* pyrochlore-type Pd2In2O7: r2SCAN meta-GGA electron DOS mass m_de 12 m₀, conduction band effective density of states N_c at 300 K 1e+21 cm^-3, energy difference between the first and second conduction bands 0.00 eV, m_h* 2.4 m₀, effective hole mass for density of states calculations 4.8 m₀, effective valence band density of states (300 K) 2.6e+20 cm^-3
* MgHf5N6 (C2/m, monoclinic): r2SCAN meta-GGA real permittivity ε′ at 633 nm -12, ε″(633 nm) 4.5
* TlInPd2F6 (Fm-3m, cubic): DFT-LDA G_VRH 20.18 GPa, polycrystalline Young's modulus (Hill) 56.87 GPa, highest Gamma-point phonon wavenumber of the calculated cell 513.0 cm⁻¹, E_mix (ref. TlPdF3 and InPdF3, both Pm-3m) -0.129 meV per atom, isotropic Poisson ratio (VRH) 0.409, longitudinal wave velocity of the polycrystalline aggregate 4.221 km s⁻¹
* Ni3Cu (P-6m2, hexagonal): r2SCAN meta-GGA average atomic basin volume of nickel from Bader analysis 10.7 Å3, average atomic basin volume of copper from Bader analysis 10.8 Å3